Simulation summary

Sc-Pd-Ga compound Sc₅PdGa₄ (P4/mmm, no. 123)
functional: PBEsol
unit cell volume: 180.2 Å³
number of atoms in the cell: 10

TiNbCu (P4/nmm)
functional: r2SCAN+D3(BJ)
volume of the unit cell: 90.75 Å³
number of formula units Z: 2
volume per atom: 15.12 Å³

ZnSe (zinc monoselenide)
functional: PBEsol
cell volume: 178.5 Å³
number of formula units Z: 4

BiBr₃ (bismuth(III) bromide) (C2/m, no. 12)
functional: PBE+D3(BJ)
unit cell volume: 566.7 Å³
number of formula units Z: 4

Mn₂B (dimanganese boride) (I4/mcm, no. 140)
functional: PBE
conventional cell volume: 106.2 Å³
number of atoms in the cell: 12

nickel gallium germanide (Ni₂GaGe) (Pmm2, no. 25)
functional: r²SCAN
unit cell volume: 166.0 Å³
number of formula units Z: 3

Sn4S5Se3 (P3m1)
functional: PBE+D3(BJ)
unit-cell volume: 284.1 Å³
number of formula units Z: 1

N (elemental nitrogen) (Immm, no. 71)
functional: vdW-DF-cx
cell volume: 82.58 Å³
number of atoms in the cell: 4
volume per atom: 20.65 Å³